DFT results

Formula & Space group & experiment & Theory & TD [K] \\
\hline
EuAuSb & P63/mmc & - & r2SCANh & 203 \\
B1 rubidium fluoride & - & Debye temperature 228 K & r2SCANh & 227 \\